First-principles data

| crystal | symmetry | functional | small-sphere absorption in water over the 400–700 nm range [μm²/μm³] | small-sphere absorption in water over the 700–1350 nm range [μm²/μm³] |
|---|---|---|---|---|
| CaAu3Si2 | C2/m | DFT (r2SCAN) | 20 | 5.6 |
| Sr2MgCu2 | Immm | DFT (r2SCAN) | 36 | 5.0 |
| MgSb3 | Pmm2 | r2SCAN+rVV10 | 15 | 3.8 |
| SrIrSi2 | Cmcm | DFT (r2SCAN) | 23 | 8.1 |
| Ca3Rh7Ga2 | R-3m | DFT (r2SCAN) | 17 | 3.2 |
| SrPd4CuSn2 | R-3m | DFT (r2SCAN) | 32 | 4.8 |
| SrMgIrGe2 | I-4m2 | DFT (r2SCAN) | 19 | 10 |
| YNpAs2 | P4/mmm | DFT (r2SCAN) | 12 | 7.1 |
| Pd5B | Cm | DFT (r2SCAN) | 18 | 3.9 |
| TaNi5Cu2 | I4/mmm | DFT (r2SCAN) | 12 | 3.2 |
| HfCuAu | I4mm | DFT (r2SCAN) | 13 | 5.0 |
| La4BiAs2P | P2/m | r2SCAN+rVV10 | 10 | 4.9 |
| ScRhIn2 | I4/mmm | DFT (r2SCAN) | 14 | 4.0 |
| Ca2Ni6P5 | I4/mmm | DFT (r2SCAN) | 20 | 9.4 |
| BaMg4Ge3 | P4/mmm | DFT (r2SCAN) | 7.7 | 1.6 |
| Mg3Pd4Al7 | C2/m | DFT (r2SCAN) | 14 | 3.3 |
| Ti4CoRh | P4/mmm | DFT (r2SCAN) | 12 | 4.0 |
| Cu8Sb | I4/mmm | DFT (r2SCAN) | 22 | 2.4 |
| niobium tin carbide MAX phase | P63/mmc | DFT (r2SCAN) | 15 | 5.1 |
| LaSc3Al8 | P3m1 | DFT (r2SCAN) | 12 | 4.5 |
| YNi4Zn2 | I4/mmm | DFT (r2SCAN) | 17 | 4.2 |
| WMo2Cr | P4/mmm | DFT (r2SCAN) | 9.1 | 3.9 |
| ZrTi3Mo2 | P4/mmm | DFT (r2SCAN) | 13 | 4.2 |
| Fe2PtAu | P4/mmm | DFT (r2SCAN) | 17 | 4.9 |